{"formula": "zinc-blende indium monophosphide", "case": "Sn_In–N_P pair", "xc": "DFT-HSE06", "total magnetization for charge state q = +1 [μ_B]": 0, "total magnetization for charge state q = 0 [μ_B]": 1}
{"formula": "alpha-Ga2O3", "sg": "R-3c", "case": "interstitial O", "xc": "r²SCAN with HSE06 band edges", "(+2/+1) level relative to the valence band maximum [eV]": 0.75, "(+2/+1) level's depth below the conduction band minimum [eV]": 3.87, "(+1/0) level relative to the valence band maximum [eV]": 1.37, "(+1/0) level's depth below the conduction band minimum [eV]": 3.25, "(0/-2) level relative to the valence band maximum [eV]": 3.47, "(0/-2) level's depth below the conduction band minimum [eV]": 1.15}
{"formula": "monoclinic Tl2Cu2USe4", "sg": "C2/m, #12", "xc": "r²SCAN+rVV10", "E above hull [meV/atom]": 1, "cohesive energy per atom [eV/atom]": 4.09, "density ρ [g/cm^3]": 8.17, "formation energy E_f calculated with spin–orbit coupling (SOC) [eV/atom]": -0.752}
{"formula": "WC-type molybdenum monocarbide", "xc": "DFT-r2SCAN", "mean atomic volume [Å^3/atom]": 10.3}
{"formula": "monoclinic Ba3Zn6Si4TeO20", "sg": "C2/m, #12", "xc": "DFT-r2SCAN", "electron mass parallel to the b-axis [m0]": 0.44, "electron m* at 2° relative to the a–b plane normal [m0]": 0.46, "electron effective mass along a direction 2° from [100] [m0]": 0.48}
{"formula": "R-3m Bi2Te3(0001) on R-3m B(10-11)", "xc": "r²SCAN+rVV10", "shortest nearest-neighbor distance across the interface [Å]": 2.21}
{"formula": "tetragonal B2NP", "sg": "P-4m2, #115", "xc": "DFT-r2SCAN", "lowest optical phonon frequency at Γ (imaginary shown as negative) [cm⁻¹]": 269.8, "lattice thermal conductivity at 300 K, averaged over x, y and z [W/(m·K)]": 77.97, "lattice thermal conductivity perpendicular to the c axis at 300 K [W/(m·K)]": 85.73, "lattice contribution to the c-axis thermal conductivity at 300 K [W/(m·K)]": 62.46, "lattice thermal conductivity (κ_xx + κ_yy + κ_zz)/3 at 300 K with one isotope per element [W/(m·K)]": 82.13}
{"formula": "monoclinic CoCu2Al4", "sg": "Cm, #8", "case": "(010) facet, 4.1 Å thin film", "xc": "DFT-r2SCAN", "remark": "doubtful", "surface formation energy [J/m2]": 1.58}
{"formula": "monoclinic YMoO4", "sg": "C2/c, #15", "xc": "r²SCAN+U", "electron m* at 18° relative to the a–b plane normal [m0]": 0.86, "electron mass parallel to the b-axis [m0]": 1.4, "electron effective mass along a direction 18° from [100] [m0]": 2.3}
{"formula": "monoclinic CuGaOS", "sg": "P2_1/c, #14", "case": "n-type carriers", "xc": "HSE06 + SOC", "thermopower S with 1e+18 carriers/cm³ at 900 K [μV/K]": -454, "thermopower S with 1e+19 carriers/cm³ at 900 K [μV/K]": -262, "thermopower S with 1e+20 carriers/cm³ at 900 K [μV/K]": -103}
{"formula": "rhombohedral Tl4La3CeS8", "sg": "R-3m, #166", "xc": "r²SCAN+rVV10", "net magnetization [T]": 0.025}
{"formula": "rhombohedral La12RhIr6", "sg": "R-3, #148", "xc": "DFT-r2SCAN", "electronic density of states at the Fermi level N(E_F) [per eV per atom]": 0.64}
{"formula": "Ta2Nb2GeSi", "sg": "P4mm", "xc": "DFT-HSE06", "remark": "without LO-TO splitting", "highest optical phonon frequency at Γ [cm⁻¹]": 407}
{"formula": "tetragonal ScHfInGa", "sg": "P4mm, #99", "xc": "DFT-r2SCAN", "electric field gradient V_zz at Sc [×10²¹ V/m²]": 0.39, "EFG asymmetry (Sc)": 0.00, "Sc NQCC (absolute value) [MHz]": 2.08, "Sc NQR frequency ν_NQR (highest line) [MHz]": 0.446, "electric field gradient V_zz at Hf [×10²¹ V/m²]": 11.1, "EFG asymmetry (Hf)": 0.00}
{"formula": "cubic CdZn3Te4", "sg": "P-43m, #215", "case": "n-type carriers", "xc": "r²SCAN + SOC", "(S²σ/τ)_max at T = 300 K [×10¹⁰ W/(m K² s)]": 1.3, "(S²σ/τ)_max at T = 600 K [×10¹⁰ W/(m K² s)]": 7.5, "(S²σ/τ)_max at T = 900 K [×10¹⁰ W/(m K² s)]": 23}
{"formula": "rhombohedral Sc4PdZn2Ga", "sg": "R-3m, #166", "xc": "DFT-r2SCAN", "σ_abs/V for a small spherical nanoparticle in water at λ = 400–700 nm [μm²/μm³]": 17, "σ_abs/V for a small spherical nanoparticle in water at λ = 700–1350 nm [μm²/μm³]": 8.7}